Calculated properties

NiAs-type magnesium telluride in P6_3/mmc, ε_[1-100] = -1%, uniaxial; HSE06+BSE; n_BSE(589 nm): 3.386
monoclinic Al3InN4 in Pm, (010)-plane biaxial strain: -2%; HSE06+BSE; n_BSE(589 nm): 2.305
monoclinic Ba2BiNbO6 in C2/m, ε_[001] = +0.8%, uniaxial; G0W0+BSE; n_BSE(589 nm): 2.588
cubic AgCaH6Rh in F-43m; HSE06+BSE; n_BSE(589 nm): 2.477
Sc2SnGeO7 in Cm; HSE06+BSE; n_BSE(589 nm): 2.041
CaSn2O5 in C2/c; HSE06+BSE; n_BSE(589 nm): 2.013
monoclinic Al2GaN4Sc in Cm, ε_[001] = -2%, uniaxial; HSE06+BSE; n_BSE(589 nm): 2.425
cubic CdF6Na2Zn in Fm-3m; G0W0+BSE; n_BSE(589 nm): 1.478